Simulation summary

Y2Mg (Cmcm) by DFT-r2SCAN -> occupation n_4d per Y atom 2.3, EF-referenced center of mass of the occupied Y 4d partial DOS -0.91 eV
Au3GeBi (Imma) by DFT-r2SCAN -> occupation n_6s per Bi atom 1.9, EF-referenced center of mass of the occupied Bi 6s partial DOS -11.03 eV, occupation n_6p per Bi atom 3.0, EF-referenced center of mass of the occupied Bi 6p partial DOS -3.33 eV
KCePdSe3 (P2_1/m) by r2SCAN+rVV10 -> occupation n_3p per K atom 6.0, EF-referenced center of mass of the occupied K 3p partial DOS -13.87 eV, occupation n_5d per Ce atom 2.2, occupation n_4f per Ce atom 1.0, EF-referenced center of mass of the occupied Ce 4f partial DOS -1.12 eV, occupation n_4d per Pd atom 9.1
Ag2ZnSnS4 (I-42m) by DFT-r2SCAN -> occupation n_5p per Sn atom 1.9, occupation n_3p per S atom 4.9, normalized first moment of the occupied S 3p projected density of states about the VBM -3.20 eV
Sr2MgGa4Ge3 (P-4m2) by DFT-r2SCAN -> occupation n_4p per Ge atom 3.0, EF-referenced center of mass of the occupied Ge 4p partial DOS -3.58 eV
Ba3La2MoO9 (P-3m1) by DFT-r2SCAN -> occupation n_5p per Ba atom 5.9, normalized first moment of the occupied Ba 5p projected density of states about the VBM -11.67 eV, occupation n_5d per La atom 1.4, normalized first moment of the occupied La 5d projected density of states about the VBM -2.08 eV, occupation n_4f per La atom 0.3, normalized first moment of the occupied La 4f projected density of states about the VBM -0.90 eV
Ca3Fe3SbSi2O14 (P321) by r2SCAN+U -> occupation n_3d per Fe atom 5.7, normalized first moment of the occupied Fe 3d projected density of states about the VBM -5.09 eV, occupation n_5s per Sb atom 0.7, normalized first moment of the occupied Sb 5s projected density of states about the VBM -7.60 eV, occupation n_5p per Sb atom 1.0, normalized first moment of the occupied Sb 5p projected density of states about the VBM -4.33 eV
Rb2AgSbCl6 (P2_1/c) by r2SCAN+rVV10 -> occupation n_4p per Rb atom 6.0, normalized first moment of the occupied Rb 4p projected density of states about the VBM -10.41 eV, occupation n_4d per Ag atom 9.9, normalized first moment of the occupied Ag 4d projected density of states about the VBM -2.68 eV, occupation n_5s per Sb atom 1.9, normalized first moment of the occupied Sb 5s projected density of states about the VBM -7.95 eV
CsTl2UBr6 (P21/c) by r2SCAN+U -> occupation n_5f per U atom 3.2, normalized first moment of the occupied U 5f projected density of states about the VBM -0.09 eV, occupation n_4p per Br atom 5.4, normalized first moment of the occupied Br 4p projected density of states about the VBM -3.27 eV
Na4ReN3 (Cc) by DFT-r2SCAN -> occupation n_5d per Re atom 4.7, normalized first moment of the occupied Re 5d projected density of states about the VBM -2.89 eV, occupation n_2p per N atom 4.3, normalized first moment of the occupied N 2p projected density of states about the VBM -2.01 eV
La2RhS (Cmcm) by r2SCAN+rVV10 -> occupation n_3p per S atom 4.5, EF-referenced center of mass of the occupied S 3p partial DOS -4.54 eV
ordered BaAs0.5P0.5 (Cm) by r2SCAN+rVV10 -> occupation n_5p per Ba atom 6.0, normalized first moment of the occupied Ba 5p projected density of states about the VBM -13.98 eV, occupation n_4s per As atom 1.7, normalized first moment of the occupied As 4s projected density of states about the VBM -10.43 eV, occupation n_4p per As atom 4.5, normalized first moment of the occupied As 4p projected density of states about the VBM -2.49 eV
Ba4PoO6 (R-3c) by DFT-r2SCAN -> occupation n_5p per Ba atom 5.9, normalized first moment of the occupied Ba 5p projected density of states about the VBM -11.89 eV, occupation n_6p per Po atom 1.8, normalized first moment of the occupied Po 6p projected density of states about the VBM -4.45 eV, occupation n_2p per O atom 5.2, normalized first moment of the occupied O 2p projected density of states about the VBM -2.13 eV
BaAuAl (P4/nmm) by DFT-r2SCAN -> occupation n_5p per Ba atom 6.0, EF-referenced center of mass of the occupied Ba 5p partial DOS -14.08 eV, occupation n_5d per Au atom 9.6, EF-referenced center of mass of the occupied Au 5d partial DOS -5.11 eV, occupation n_3p per Al atom 2.5, EF-referenced center of mass of the occupied Al 3p partial DOS -3.06 eV
C16H12ClN3S (P-1) by r2SCAN+rVV10 -> occupation n_3p per S atom 3.8, normalized first moment of the occupied S 3p projected density of states about the VBM -3.53 eV, occupation n_3p per Cl atom 5.1, normalized first moment of the occupied Cl 3p projected density of states about the VBM -3.54 eV
Sc3Pd4Ge4 (Immm) by DFT-r2SCAN -> occupation n_4p per Ge atom 3.1, EF-referenced center of mass of the occupied Ge 4p partial DOS -3.34 eV
C16H17BrO4 (P2_1) by r2SCAN+rVV10 -> occupation n_4p per Br atom 5.0, normalized first moment of the occupied Br 4p projected density of states about the VBM -2.37 eV
BaAl (P63/mmc) by r2SCAN+rVV10 -> occupation n_5p per Ba atom 6.0, EF-referenced center of mass of the occupied Ba 5p partial DOS -14.26 eV, occupation n_3p per Al atom 2.8, EF-referenced center of mass of the occupied Al 3p partial DOS -1.78 eV
Zr2S3 (R-3) by DFT-r2SCAN -> occupation n_4d per Zr atom 2.9, occupation n_3p per S atom 4.6, EF-referenced center of mass of the occupied S 3p partial DOS -4.40 eV
Ho6MnTe2 (P-62m) by r2SCAN+rVV10 -> occupation n_5d per Ho atom 2.2, EF-referenced center of mass of the occupied Ho 5d partial DOS -1.73 eV, occupation n_3d per Mn atom 5.6, EF-referenced center of mass of the occupied Mn 3d partial DOS -2.72 eV, occupation n_5s per Te atom 1.6, EF-referenced center of mass of the occupied Te 5s partial DOS -12.73 eV
BiScS2 (P1) by r2SCAN+rVV10 -> occupation n_6s per Bi atom 1.9, normalized first moment of the occupied Bi 6s projected density of states about the VBM -10.96 eV, occupation n_6p per Bi atom 2.7, occupation n_3d per Sc atom 1.6, occupation n_3p per S atom 4.8, normalized first moment of the occupied S 3p projected density of states about the VBM -3.45 eV
Ca3ZnO4 (Cmmm) by DFT-r2SCAN -> occupation n_3d per Zn atom 10, normalized first moment of the occupied Zn 3d projected density of states about the VBM -4.56 eV, occupation n_2p per O atom 5.4, normalized first moment of the occupied O 2p projected density of states about the VBM -1.22 eV
Hf4GaSiC2 (P-6m2) by DFT-r2SCAN -> occupation n_5d per Hf atom 2.9, occupation n_4s per Ga atom 1.2, EF-referenced center of mass of the occupied Ga 4s partial DOS -6.02 eV, occupation n_4p per Ga atom 2.2, EF-referenced center of mass of the occupied Ga 4p partial DOS -2.29 eV, occupation n_3p per Si atom 2.8
MnTe6O13 (R-3) by r2SCAN+U -> occupation n_2p per O atom 5.0, normalized first moment of the occupied O 2p projected density of states about the VBM -3.61 eV
ordered Rb0.2K0.8At (Immm) by r2SCAN+rVV10 -> occupation n_4p per Rb atom 6.0, normalized first moment of the occupied Rb 4p projected density of states about the VBM -9.80 eV, occupation n_3p per K atom 6.0, normalized first moment of the occupied K 3p projected density of states about the VBM -12.67 eV, occupation n_6p per At atom 5.7, normalized first moment of the occupied At 6p projected density of states about the VBM -0.61 eV
Li2AuBi (F-43m) by DFT-r2SCAN -> occupation n_5d per Au atom 9.7, EF-referenced center of mass of the occupied Au 5d partial DOS -5.21 eV, occupation n_6s per Bi atom 1.8, EF-referenced center of mass of the occupied Bi 6s partial DOS -11.78 eV, occupation n_6p per Bi atom 4.2, EF-referenced center of mass of the occupied Bi 6p partial DOS -3.53 eV
Y2MgRu5Si2 (P4/mbm) by DFT-r2SCAN -> occupation n_4d per Y atom 2.1, EF-referenced center of mass of the occupied Y 4d partial DOS -2.27 eV, occupation n_4d per Ru atom 7.6, EF-referenced center of mass of the occupied Ru 4d partial DOS -1.91 eV, occupation n_3p per Si atom 2.6, EF-referenced center of mass of the occupied Si 3p partial DOS -3.87 eV
Rb3HgMn2Cl9 (P-3m1) by r2SCAN+U+rVV10 -> occupation n_3p per Cl atom 5.7, normalized first moment of the occupied Cl 3p projected density of states about the VBM -2.04 eV
RbLuTe4 (P4/nbm) by r2SCAN+rVV10 -> occupation n_4p per Rb atom 6.0, normalized first moment of the occupied Rb 4p projected density of states about the VBM -12.12 eV, occupation n_5d per Lu atom 2.0, occupation n_4f per Lu atom 14, normalized first moment of the occupied Lu 4f projected density of states about the VBM -5.87 eV, occupation n_5s per Te atom 1.8
Ca4SbTe3 (Pm-3m) by r2SCAN+rVV10 -> occupation n_5s per Sb atom 1.8, EF-referenced center of mass of the occupied Sb 5s partial DOS -7.91 eV, occupation n_5p per Sb atom 4.6, EF-referenced center of mass of the occupied Sb 5p partial DOS -0.67 eV, occupation n_5s per Te atom 1.8, EF-referenced center of mass of the occupied Te 5s partial DOS -10.24 eV
ScFe4Sn (F-43m) by DFT-r2SCAN -> occupation n_3d per Sc atom 2.0, EF-referenced center of mass of the occupied Sc 3d partial DOS -2.03 eV, occupation n_3d per Fe atom 6.8, EF-referenced center of mass of the occupied Fe 3d partial DOS -2.49 eV, occupation n_5s per Sn atom 1.4, EF-referenced center of mass of the occupied Sn 5s partial DOS -8.34 eV
SrCuZrS3 (Cmcm) by DFT-r2SCAN -> occupation n_3d per Cu atom 9.7, EF-referenced center of mass of the occupied Cu 3d partial DOS -4.03 eV, occupation n_4d per Zr atom 2.9, occupation n_3p per S atom 5.0, EF-referenced center of mass of the occupied S 3p partial DOS -5.04 eV